Nb₂PdAl₃ (P6₃/mmc, #194); r²SCAN; ε_2^inter(0.5 eV): 56; ε_2^inter(0.75 eV): 56; ε_2^inter(1 eV): 47; ε_2^inter(1.25 eV): 36; ε_2^inter(1.5 eV): 25; ε_2^inter(2 eV): 23
Hf2GeC (P63/mmc); r²SCAN; ε_2^inter(3 eV): 14; ε_2^inter(5 eV): 7.9
LaPd₂Au (R-3m, #166); r²SCAN; ε_2^inter(0.5 eV): 30; ε_2^inter(0.75 eV): 30; ε_2^inter(1 eV): 23; ε_2^inter(1.25 eV): 17; ε_2^inter(1.5 eV): 14; ε_2^inter(2 eV): 13
ZnSc₃N₂ (P6₃/mmc, #194); r²SCAN; ε_2^inter(3 eV): 5.6; ε_2^inter(5 eV): 6.9
Y₄CoAg (F-43m, #216); r²SCAN; ε_2^inter(0.5 eV): 62; ε_2^inter(0.75 eV): 38; ε_2^inter(1 eV): 37; ε_2^inter(1.25 eV): 33; ε_2^inter(1.5 eV): 27; ε_2^inter(2 eV): 22
Ca2AgSn5 (I-42m); r²SCAN; ε_2^inter(0.5 eV): 83; ε_2^inter(0.75 eV): 41; ε_2^inter(1 eV): 45; ε_2^inter(1.25 eV): 51; ε_2^inter(1.5 eV): 48; ε_2^inter(2 eV): 25
TiV₂Mn₃ (P4/mmm, #123); r²SCAN; ε_2^inter(3 eV): 21; ε_2^inter(5 eV): 9.9
Rb₃Sr(BO₃)₂ (P-3m1, #164); r²SCAN; ε_2^inter(0.5 eV): 0.00; ε_2^inter(0.75 eV): 0.01; ε_2^inter(1 eV): 2.2; ε_2^inter(1.25 eV): 1.5; ε_2^inter(1.5 eV): 0.98; ε_2^inter(2 eV): 0.00
MgZnGa2 (Cmcm); r²SCAN; ε_2^inter(0.5 eV): 68; ε_2^inter(0.75 eV): 50; ε_2^inter(1 eV): 43; ε_2^inter(1.25 eV): 41; ε_2^inter(1.5 eV): 51; ε_2^inter(2 eV): 41
YScPd₂Ga₂ (P-3m1, #164); r²SCAN; ε_2^inter(3 eV): 8.9; ε_2^inter(5 eV): 7.6
Pt2PdAl (P4/mbm); r²SCAN; ε_2^inter(3 eV): 14; ε_2^inter(5 eV): 6.0
LaGe3 (P63/mmc); r²SCAN; ε_2^inter(3 eV): 19; ε_2^inter(5 eV): 9.1
La₆Ir₂TeSe₃ (C2/m, #12); r2SCAN+rVV10; ε_2^inter(3 eV): 11; ε_2^inter(5 eV): 9.5
Cu₂PdTe₆ (P-31m, #162); r2SCAN+rVV10; ε_2^inter(0.5 eV): 124; ε_2^inter(0.75 eV): 69; ε_2^inter(1 eV): 59; ε_2^inter(1.25 eV): 48; ε_2^inter(1.5 eV): 32; ε_2^inter(2 eV): 14
DyRhBi (P-62m, #189); r²SCAN; ε_2^inter(0.5 eV): 25; ε_2^inter(0.75 eV): 38; ε_2^inter(1 eV): 20; ε_2^inter(1.25 eV): 19; ε_2^inter(1.5 eV): 20; ε_2^inter(2 eV): 13
La6Mg23Se (Fm-3m); r²SCAN; ε_2^inter(3 eV): 9.6; ε_2^inter(5 eV): 3.1
Pd₆ZnAs (P4/mmm, #123); r²SCAN; ε_2^inter(3 eV): 15; ε_2^inter(5 eV): 6.1
LaCoNiP₂ (I-4m2, #119); r²SCAN; ε_2^inter(3 eV): 9.8; ε_2^inter(5 eV): 9.3
HfRhPt (P63/mmc); r²SCAN; ε_2^inter(0.5 eV): 65; ε_2^inter(0.75 eV): 41; ε_2^inter(1 eV): 23; ε_2^inter(1.25 eV): 21; ε_2^inter(1.5 eV): 14; ε_2^inter(2 eV): 25
Sc₂NiIrAl₄ (Amm2, #38); r²SCAN; ε_2^inter(0.5 eV): 53; ε_2^inter(0.75 eV): 31; ε_2^inter(1 eV): 30; ε_2^inter(1.25 eV): 27; ε_2^inter(1.5 eV): 26; ε_2^inter(2 eV): 17
Pa₂Os₂In (P4/mbm, #127); r²SCAN; ε_2^inter(0.5 eV): 109; ε_2^inter(0.75 eV): 72; ε_2^inter(1 eV): 54; ε_2^inter(1.25 eV): 50; ε_2^inter(1.5 eV): 41; ε_2^inter(2 eV): 30
C20H8NiS12 (P-1); r2SCAN+rVV10; ε_2^inter(0.5 eV): 6.7; ε_2^inter(0.75 eV): 1.1; ε_2^inter(1 eV): 0.82; ε_2^inter(1.25 eV): 0.16; ε_2^inter(1.5 eV): 0.37; ε_2^inter(2 eV): 0.34
MnPt₅Bi (P4/mmm, #123); r²SCAN; ε_2^inter(0.5 eV): 72; ε_2^inter(0.75 eV): 56; ε_2^inter(1 eV): 48; ε_2^inter(1.25 eV): 50; ε_2^inter(1.5 eV): 45; ε_2^inter(2 eV): 29
LaIrGa₅ (P4/mmm, #123); r²SCAN; ε_2^inter(0.5 eV): 43; ε_2^inter(0.75 eV): 38; ε_2^inter(1 eV): 30; ε_2^inter(1.25 eV): 26; ε_2^inter(1.5 eV): 23; ε_2^inter(2 eV): 18
Y3Se4 (I4/mmm); r2SCAN+rVV10; ε_2^inter(0.5 eV): 0.59; ε_2^inter(0.75 eV): 0.21; ε_2^inter(1 eV): 0.09; ε_2^inter(1.25 eV): 0.05; ε_2^inter(1.5 eV): 0.09; ε_2^inter(2 eV): 1.2
BaMgIn₂Ge (Imm2, #44); r²SCAN; ε_2^inter(3 eV): 17; ε_2^inter(5 eV): 4.8
TiPt₂Zn₂ (Cmmm, #65); r²SCAN; ε_2^inter(3 eV): 14; ε_2^inter(5 eV): 12
Sr₃Cu₃Zn₂ (Cmcm, #63); r²SCAN; ε_2^inter(3 eV): 5.3; ε_2^inter(5 eV): 2.0
Sr2Pd4GaGe3 (P-4m2); r²SCAN; ε_2^inter(0.5 eV): 83; ε_2^inter(0.75 eV): 51; ε_2^inter(1 eV): 32; ε_2^inter(1.25 eV): 24; ε_2^inter(1.5 eV): 17; ε_2^inter(2 eV): 9.7
eta-carbide W₆Fe₆C; r²SCAN; ε_2^inter(3 eV): 19; ε_2^inter(5 eV): 13
VRuIr (Cmcm, #63); r²SCAN; ε_2^inter(0.5 eV): 104; ε_2^inter(0.75 eV): 75; ε_2^inter(1 eV): 64; ε_2^inter(1.25 eV): 49; ε_2^inter(1.5 eV): 42; ε_2^inter(2 eV): 42
Sr₂Pd₃Cu (P6₃/mmc, #194); r²SCAN; ε_2^inter(3 eV): 11; ε_2^inter(5 eV): 4.8